Simulation summary

1. Cl8Hg2MnTl [P-1, no. 2]: r2SCAN+U+rVV10 shifted to the HSE06 gap refractive index in the long-wavelength limit 2.06, clamped-ion dielectric permittivity ε(∞) 4.25, index of refraction n for 589 nm light 2.20, birefringence Δn at long wavelengths 0.191, birefringence value (Δn) at λ = 589 nm 0.275, direct optical absorption onset E_onset at 1 μm⁻¹ 2.32 eV
2. Ca4MgNi3O24Si8 [C2, no. 5]: r2SCAN+U shifted to the HSE06 gap refractive index in the long-wavelength limit 1.70, clamped-ion dielectric permittivity ε(∞) 2.89, index of refraction n for 589 nm light 1.72, birefringence Δn at long wavelengths 0.033, birefringence value (Δn) at λ = 589 nm 0.034, Abbe value 68
3. Ac2H2STe [P-3m1, no. 164]: r2SCAN shifted to the HSE06 gap refractive index in the long-wavelength limit 2.56, clamped-ion dielectric permittivity ε(∞) 6.54, index of refraction n for 589 nm light 2.72, birefringence Δn at long wavelengths 0.022, birefringence value (Δn) at λ = 589 nm 0.027, Abbe value 12
4. SrWN3 [P1]: r2SCAN shifted to the HSE06 gap refractive index in the long-wavelength limit 2.65, clamped-ion dielectric permittivity ε(∞) 7.01, index of refraction n for 589 nm light 3.02, birefringence Δn at long wavelengths 0.276, birefringence value (Δn) at λ = 589 nm 0.645, direct optical absorption onset E_onset at 1 μm⁻¹ 2.22 eV